First-principles data

compound & space group & functional & result \\
\hline
Sc3Cu2In & P4/mmm & DFT-r2SCAN & field gradient Vzz (Cu) 1.19 ×10²¹ V/m²; field gradient's asymmetry (Cu) 0.00; quadrupole coupling size (Cu) 6.35 MHz; highest NQR line (Cu) 3.18 MHz; field gradient Vzz (In) -7.17 ×10²¹ V/m²; field gradient's asymmetry (In) 0.00 \\
MgCu7 & Fm-3m, no. 225 & DFT-r2SCAN & reflectance (450 nm) 51 %; reflectance (550 nm) 71 %; reflectance (633 nm) 79 %; reflectance (650 nm) 82 % \\
ScZr2Ru3 & P4/mmm, no. 123 & DFT-r2SCAN & mean Bader charge (Sc) 1.53 e; mean Bader charge (Zr) 1.55 e; mean Bader charge (Ru) -1.54 e \\
Ba6GeP2 & C2/m & r2SCAN+rVV10 & nearest neighbours (Ba–P) 3.11 Å; nearest neighbours (Ba–Ge) 3.44 Å \\
Sr2YPdO6 & P21/c & DFT-HSE06 & calculated least direct gap 0.71 eV \\
HfTi3Zn4 & P4/mmm, no. 123 & DFT-r2SCAN & log moment slope with log volume 20.0; hydrostatic bulk modulus 121 GPa \\
Ba2TiS4 & I4/mmm & r2SCAN+rVV10 shifted to the HSE06 gap & calculated onset above band gap 0.23 eV; onset of direct absorption at 10 per μm 1.88 eV; direct absorption at 589 nm 16 per μm; efficiency of an ideal solar cell 0.5 μm thick by direct absorption 16.8 % \\
NaCePu2Se4 & P2/m, no. 10 & r2SCAN+rVV10 & nearest neighbours (Na–Se) 2.96 Å; nearest neighbours (Pu–Se) 2.96 Å; nearest neighbours (Ce–Se) 2.98 Å \\